First-principles data

According to r2SCAN with HSE06 band edges, a Zr-on-Ho substitution (Zr_{Ho}) in Ho3PrS6 [P21/m, #11] (2e Wyckoff site, (x, y, z) = (0.16, 0.25, 0.59)) (remark: further charges may be stable; 4f levels left out) has a trap level Et − Ev (0/+1) of 1.75 eV and a trap depth Ec − Et (0/+1) of 0.04 eV.

According to r²SCAN, S3SnTl2 [Cmcm, #63] (remark: the crystal is unstable) has an energy to release solid elemental sulfur of 0.47 eV per S atom.

At the HSE06 level, CsO6TaTe [P312, #149] shows a calculated energy band gap of 3.85 eV.

At the r²SCAN level, Pd4InSn12 [Im-3] shows a Sn-site field-gradient asymmetry parameter of 0.37.